First-principles data

According to LDA, LiMgVO4 (Cmcm) has a cell volume V of 287.3 Å³ and a number of atoms in the cell of 28.
At the PBEsol level, LaAu₂ZnGa₂ (P3̄m1) shows a unit cell volume (Z = 1) of 116.7 Å³.
At the PBEsol level, ditungsten boride (W₂B) (I4/mcm) shows a cell volume V of 145.6 Å³ and a number of formula units Z of 4.
At the HSE06 level, Fe₂O(PO₄) (C2/c) shows a volume of the unit cell of 357.8 Å³ and a number of formula units Z of 4.